DFT results

Within r²SCAN, Hf2Ru2SiGe (#187) (1:1 superlattice) is found to have a formation energy of -0.65 eV per atom.
Mn22NiC6 (#225) was studied in r²SCAN, where its formation energy equals -0.01 eV per atom.
Within r²SCAN+D3(BJ), C7H5ClO2 (P21) is found to have a formation energy of -0.28 eV per atom.
InAl3N3As (#156) was studied in GGA-PBEsol, where its formation energy equals -0.57 eV per atom.
Within GAM, Ba2GeBi2 (#12) is found to have a formation energy of -0.39 eV per atom.
ZnInTiF6 (#15) was studied in r²SCAN+U, where its formation energy equals -2.87 eV per atom.
Within BEEF-vdW, ScHf2TiC4 (#10) is found to have a formation energy of -0.78 eV per atom.
Mn6Cu2In (#71) was studied in GGA-PBEsol (remark: not the ground state; doubtful), where its formation energy equals 0.20 eV per atom.